Calculations on LaYCo (space group Immm) with HSE yield a conventional cell volume of 313.9 Å³, a number of atoms in the cell of 12 and a volume per atom of 26.16 Å³.
Calculations on CaIrB (calcium iridium boride) (space group P42/mmc) with GGA-PBEsol yield a unit cell volume of 103.1 Å³ and a number of atoms in the cell of 6.
With GGA-PBE, we obtain for WSi2 (space group P6/mmm) a unit cell volume (3 atoms) of 42.41 Å³ and a volume per atom of 14.14 Å³.
With LDA, we obtain for SnPt2SSe5 (space group P3m1) (remark: doubtful: it relaxed to a cell whose proportions differ from the given one's by over 8%) a unit cell volume (Z = 1) of 184.9 Å³ and a volume per atom of 20.54 Å³.
With PBE+U, we obtain for melilite-type SrGdAl3O7 (space group Cmm2) a conventional cell volume of 646.6 Å³ and a number of formula units Z of 4.
Calculations on Li2MgZrO4 (lithium magnesium zirconium oxide) (space group Imm2) with r²SCAN yield a volume of the unit cell of 159.0 Å³ and a number of atoms in the cell of 16.
With r²SCAN, we obtain for AgPdBrF2 (space group Cmcm) a volume of the unit cell of 332.6 Å³ and a number of formula units Z of 4.
With r²SCAN+rVV10, we obtain for Sr2Ni5Si3 (strontium nickel silicide) (space group Ibam) a unit cell volume (Z = 4) of 635.2 Å³ and a volume per atom of 15.88 Å³.
Calculations on the In-Al compound InAl2 (space group R-3m) with LDA yield a conventional cell volume (hexagonal axes) of 199.5 Å³ and a number of atoms in the cell of 9.
Calculations on the W-Pt compound WPt4 (space group I4/m) with GGA-PBEsol yield a volume of the unit cell (Z = 2) of 150.0 Å³.
With GGA-PBEsol, we obtain for Al3InN4 (aluminum indium nitride) (space group Pm-3m) a unit cell volume of 77.01 Å³, a number of atoms in the cell of 8 and a volume per atom of 9.626 Å³.
With SCAN+rVV10, we obtain for sphalerite-type cadmium(II) telluride a unit-cell volume (Z = 4) of 275.8 Å³.
Calculations on clausthalite (lead monoselenide) with r²SCAN+rVV10 yield a unit-cell volume of 231.6 Å³ and a number of atoms in the cell of 8.
Calculations on Li3NbS2Se2 (space group Cc) with HSE yield a volume of the unit cell of 940.7 Å³, a number of atoms in the cell of 32 and a volume per atom of 29.40 Å³.
With BEEF-vdW, we obtain for AlBAs2 (space group R3m) a unit cell volume (hexagonal axes) of 450.8 Å³ and a number of formula units Z of 6.
With r²SCAN+rVV10, we obtain for Ba2TeS (space group Pmmn) a unit cell volume of 302.3 Å³ and a number of formula units Z of 2.
With GGA-PBEsol, we obtain for Mg3SeS2 (space group Cmcm) a unit cell volume (Z = 4) of 442.1 Å³.
Calculations on laitakarite (Bi4Se2S) with r²SCAN+D4 yield a volume of the conventional unit cell (hexagonal axes) of 634.8 Å³ and a number of atoms in the cell of 21.
With MACE-MPA-0 (machine-learned potential), we obtain for Y2GeHfO7 (space group Cm) a unit cell volume (Z = 2) of 341.9 Å³.
Calculations on SnTiS2Te2 (space group Imm2) with GGA-PBEsol yield a conventional cell volume (Z = 4) of 636.3 Å³.
With GGA-PBE, we obtain for Cu3Ge (space group P-6m2) a unit-cell volume of 54.14 Å³, a number of formula units Z of 1 and a volume per atom of 13.54 Å³.
With r²SCAN, we obtain for IrPdGe (space group P-62m) a cell volume of 135.5 Å³ and a number of atoms in the cell of 9.
Calculations on Sr4ZnCdPb4O2S12 (space group P-4) with MACE-MPA-0 (machine-learned potential) yield a unit cell volume of 640.7 Å³ and a number of atoms in the cell of 24.
With r²SCAN+rVV10, we obtain for alpha-NaFeO2-type SrHfN2 (space group R-3m) a conventional cell volume (hexagonal axes, Z = 3) of 169.8 Å³.